[DFT (r2SCAN)] Cs3AgCl2 [P4/mmm]: net magnetization = 0.00 μ_B/atom
[DFT (r2SCAN)] C3Nb4S [P-6m2, No. 187]: net magnetization = 0.00 μ_B/atom
[r²SCAN+rVV10] potassium zinc phosphide (KZnP) [P-6m2, No. 187]: net magnetization = 0.00 μ_B/atom
[LAK] magnesium beryllium phosphide (MgBe2P2) [P-3m1, No. 164]: net magnetization = 0.00 μ_B/atom
[DFT (r2SCAN)] intermetallic Y2Zn3Bi4 [P63/mmc, No. 194]: net magnetization = 0.00 μ_B/atom
[DFT (PBEsol)] NiFe [P-6m2], (11-20) surface, 8.6 Å film: net magnetization = 1.71 μ_B/atom
[r²SCANh] magnesium scandium niobium oxide (Mg2ScNbO6) [R3, No. 146]: net magnetization = 0.00 μ_B/atom
[DFT (r2SCAN)] intermetallic MnCuGa4 [P42/mmc, No. 131]: net magnetization = 0.00 μ_B/atom
[DFT (r2SCAN)] thorium zirconium boride (Th2Zr3B10) [P6/mmm, No. 191]: net magnetization = 0.00 μ_B/atom
[r²SCAN+rVV10] rubidium thallium selenide (RbTlSe) [Pnma, No. 62]: net magnetization = 0.00 μ_B/atom
[DFT (r2SCAN)] intermetallic NiPtCuAl [Pmmm, No. 47]: net magnetization = 0.00 μ_B/atom
[DFT (PBEsol)] potassium scandium bismuth telluride (KSc3Bi2Te2) [R-3m, No. 166]: net magnetization = 0.00 μ_B/atom